Formula & Symmetry & Functional & Mean Bader charge on carbon atoms [e] & Mean Bader charge on nitrogen atoms [e] & Mean Bader charge on sulfur atoms [e] \\
\hline
C15H11NS & Cmc21 & r²SCAN+rVV10 & 0.03 & -1.38 & 0.18 \\